First-principles data

| Crystal | Symmetry | Functional | Result |
|---|---|---|---|
| cubic Sc₃SiC | Pm-3m | DFT-r2SCAN | energy above the hull (EAH) 0.0 meV atom⁻¹; cohesive energy of the solid 5.65 eV atom⁻¹; density of states at the Fermi level 0.47 per eV per atom; band-structure Sommerfeld coefficient γ_band 5.50 mJ/(mol K²); calculated density 3.37 g/cc |
| monoclinic BaCu(SeO₃)₂ | C2/c | DFT-r2SCAN | isochoric heat capacity CV at T = 50 K 56 J/(mol K); isochoric heat capacity CV at T = 100 K 106 J/(mol K); isochoric heat capacity CV at T = 200 K 162 J/(mol K); isochoric heat capacity CV at T = 298 K 194 J/(mol K); isochoric heat capacity CV at T = 600 K 231 J/(mol K); isochoric heat capacity CV at T = 1000 K 242 J/(mol K) |